Calculated properties

R-3m Bi2Te2Se (0001) with a Fm-3m TiN (100) overlayer
functional: r2SCAN+rVV10
shortest distance across: 3.10 Å
interface dipole: -1.25 eV

F-43m NbFeSb (110) with a Fm-3m LaSb (100) overlayer
functional: r2SCAN+rVV10
shortest distance across: 2.75 Å
interface dipole: -0.18 eV

Fm-3m ZrO2 (110) with a P3_221 SiO2 (10-10) overlayer
functional: r2SCAN+rVV10
shortest distance across: 1.62 Å

I-4 Cu2ZnGeTe4 (001) with a Fm-3m Ir (100) overlayer
functional: r2SCAN+rVV10
shortest distance across: 2.43 Å
interface dipole: 0.483 eV

Pm-3m BaSnO3 (100) with a P6_3/mmc TaS2 (0001) overlayer
functional: r2SCAN+rVV10
shortest distance across: 2.79 Å
interface dipole: 0.0941 eV

P2_1/c Ag2SiS3 (001) with an I4/mmm In (001) overlayer
functional: r2SCAN+rVV10
shortest distance across: 2.82 Å
interface dipole: -0.683 eV

Fm-3m GeTe (110) with a Pm-3m FeNi3 (110) overlayer
functional: r2SCAN+rVV10
shortest distance across: 2.25 Å
interface dipole: 0.19 eV

R-3m Pt2Te3(0001) on P-3m1 La2O2S(0001)
functional: r2SCAN+rVV10
shortest distance across: 3.34 Å
interface dipole: 0.44 eV

I-42d ZnSiAs2 (110) with a Fm-3m Cu (111) overlayer
functional: r2SCAN+rVV10
shortest distance across: 2.30 Å
interface dipole: 0.200 eV

I4/mmm WSi2(001) on Fm-3m LiCl(100)
functional: r2SCAN+rVV10
shortest distance across: 2.89 Å
interface dipole: 0.59 eV

I4/m Ga2Te5 (100) with an Im-3m Ta (110) overlayer
functional: r2SCAN+rVV10
shortest distance across: 2.67 Å
interface dipole: -0.493 eV

C2/m BiSe2 (100) with a P-3m1 TiSe2 (0001) overlayer
functional: r2SCAN+rVV10
shortest distance across: 2.99 Å
interface dipole: 0.131 eV